DFT results

[DFT-r2SCAN] BaNd2O4 (Pnma): electron Fröhlich coupling constant = 2.64, polaron binding energy for electrons = 156 meV, polaron mass for electrons = 1.3 m_e, averaged LO-phonon energy E_LO = 57 meV
[r²SCAN+rVV10] RbTmMgTe3 (Cmcm): closest Mg–Te contact distance = 2.74 Å, closest Tm–Te contact distance = 3.07 Å, closest Rb–Te contact distance = 3.65 Å
[DFT-r2SCAN] MnCu3AlB (Aem2): highest magnetic moment on any atom = 3.72 Bohr magnetons, net magnetization = 0.00 T, spin polarization ratio at the Fermi energy (absolute value) = 0.00 %
[DFT-HSE06] beta-gallia, Ti_Ga-S_O (remark: S_O–Ti_Ga(+5) may not be converged): metastable (5+/4+) CTL above the VBM = 1.51 eV, metastable (5+/4+) CTL below the CBM = 2.67 eV
[DFT-r2SCAN] yttrium hexaboride (Pm-3m), +3% uniaxial strain along [111]: average DOS within approximately ±0.2 eV of the Fermi level = 0.115 states/eV per atom, strain energy per atom = 2.749 meV/atom, uniaxial stress (+ tensile, − compressive) = 2.844 GPa
[r²SCAN+rVV10] KNdTe2 (R-3m) (remark: without LO-TO splitting): highest phonon wavenumber at q = 0 (without LO–TO splitting) = 151 cm-1
[DFT-r2SCAN] barium fluoride phosphate (P6_3/m): 5p-projected electron count per Ba site in the occupied bands = 5.9, centroid of the occupied Ba 5p PDOS (E_VBM = 0) = -10.06 eV, 3p-projected electron count per P site in the occupied bands = 1.1, centroid of the occupied P 3p PDOS (E_VBM = 0) = -4.33 eV, 2p-projected electron count per O site in the occupied bands = 5.2, centroid of the occupied O 2p PDOS (E_VBM = 0) = -2.08 eV
[r²SCAN+rVV10] YBiIrO5 (Pmm2): mass density = 9.01 g cm⁻³, energy above the lowest-energy combination of other phases = 54 meV/atom, E_coh per atom = 5.58 eV atom⁻¹, DOS at the Fermi level = 0.16 per eV per atom
[r²SCAN+rVV10] C6H6N2O5 (P-1): conduction-band density-of-states effective mass = 5.5 m_e, 300 K effective density of conduction-band states N_C = 3.2e+20 per cm³, energy of the next conduction band above the lowest one = 0.07 eV, hole effective mass = 50 m_e, hole DOS mass m_dh = 23 m_e, effective valence band density of states (300 K) = 2.7e+21 per cm³
[DFT-r2SCAN] MgFe3B4 (Cmcm): plasma energy ħω_p = 2.17 eV, rms Fermi velocity ⟨v_F²⟩^(1/2) = 2.44 ×10⁵ m/s, product of resistivity and mean free path = 28.1 ×10⁻¹⁶ Ω m², lowest free-carrier plasma energy = 1.64 eV, Drude plasma energy (maximum over directions) = 2.62 eV, ρ × λ (best axis) = 19.8 ×10⁻¹⁶ Ω m²
[DFT-r2SCAN] thallium dihydrogen arsenate (I-42d): volume per atom = 13.8 Å³ per atom
[DFT-r2SCAN] Cm3SbO7 (Cmcm), 121Sb Mössbauer spectroscopy: Sb Mössbauer isomer shift with respect to InSb = 7.69 mm/s, Sb Mössbauer quadrupole coupling constant e²qQ = -5.93 mm/s, V_zz at the Sb nucleus = 13.5 ×10²¹ V/m², asymmetry parameter of the electric field gradient at Sb = 0.30
[r²SCAN+rVV10] Sb(0001)/MgO(110) (rock salt structure) stack (remark: this method failed a lab check: a work of adhesion's change between two substrates): ideal work of separation = 0.560 J/m2, effective work of adhesion min(W_sep, 2γ_metal) = 0.557 J/m2, contact angle = 31.4 °
[DFT-r2SCAN] MgZrPd2Bi2 (I-42d): C11 = 137 GPa, C12 = 74.8 GPa, C13 = 72.0 GPa, C33 = 136 GPa, C44 = 44.5 GPa, C66 = 39.5 GPa
[BLYP] Sr2AgAuBi2 (P-4m2): volume per atom = 33.5 Å³ per atom
[r²SCAN+D3(BJ)-ATM] BeAg2SnTe4 (I-42m): average DOS within approximately ±0.2 eV of the Fermi level = 0.087 states/eV per atom
[r²SCAN+rVV10] Hg8Bi (P-1): mass density = 12.67 g cm⁻³, E_coh per atom = 0.92 eV atom⁻¹, DOS at the Fermi level = 0.32 per eV per atom
[DFT-r2SCAN] monoclinic zirconium oxide (P2_1/c), Ta_Zr-Hf_Zr: complex binding energy ((Hf_Zr–Ta_Zr)^+ from Hf_Zr^0 + Ta_Zr^+, positive means attraction) = 0.01 eV, complex binding energy ((Hf_Zr–Ta_Zr)^0 from Hf_Zr^0 + Ta_Zr^0, positive means attraction) = 0.00 eV
[DFT-r2SCAN] Ti5Ga2Ge (I4/mcm): volume per atom = 16.4 Å³ per atom
[WC] Ti3NbCN3 (P4/mmm), on the lattice of Ti3HfCN3: average DOS within approximately ±0.2 eV of the Fermi level = 0.410 states/eV per atom
[DFT-HSE06] La2Rh2Zn (C2/c) (remark: doubtful: it includes the strain energy of another functional's geometry): enthalpy of formation = -0.82 eV atom⁻¹
[SCAN] Ti6Tl2O (Fm-3m): volume per atom = 16.0 Å³ per atom
[r²SCAN+rVV10] Bi2SeS2 (Pnma): phonon mean free path at 50% cumulative lattice thermal conductivity at 300 K (BTE, r2SCAN) = 15.9 nm, isotopically pure average lattice thermal conductivity at 300 K (r2SCAN, BTE) = 1.24 W/m-K, four-phonon contribution to the total scattering rate of heat-carrying phonons at 300 K (BTE, r2SCAN) = 10.6 %, κ_L along the highest-κ direction at 300 K (r2SCAN, BTE) = 2.17 W/m-K
[r²SCAN+SOC] WMoSeS3 (P3m1), p-type conduction (remark: The undoped crystal's own electrons and holes change the coefficient by 10 μV/K or more up to 10¹⁹ per cm³ at 900 K, and the second set's often at heavier doping and lower temperature too. Those values hang on the gap, and on giving electrons and holes the same relaxation time. r2SCAN usually makes a gap too narrow. HSE06 gives these bands a gap of 1.08 eV): absolute Seebeck coefficient S(T = 900 K) at doping level N = 1e+18 cm⁻³ = 213 μV/K, absolute Seebeck coefficient S(T = 900 K) at doping level N = 1e+19 cm⁻³ = 421 μV/K, absolute Seebeck coefficient S(T = 900 K) at doping level N = 1e+20 cm⁻³ = 247 μV/K, absolute Seebeck coefficient S(T = 900 K) at doping level N = 1e+21 cm⁻³ = 106 μV/K